First-principles data

formula  symmetry  theory  E_form [eV atom⁻¹]
Al2CoBr8  C2/m  r2SCAN+U+rVV10  -1.08
IrI3  C2/m  r2SCAN+rVV10  -0.50